{"formula": "V2CAs", "sg": "P63/mmc", "xc": "revPBE+D3", "total magnetic moment per atom [μB/atom]": 0.00}
{"formula": "C12H11ClO", "sg": "Cc", "xc": "r2SCAN+rVV10", "ΔE_hull [meV atom⁻¹]": 169, "cohesive energy [eV/atom]": 5.02, "ρ_calc [g/cm^3]": 1.48}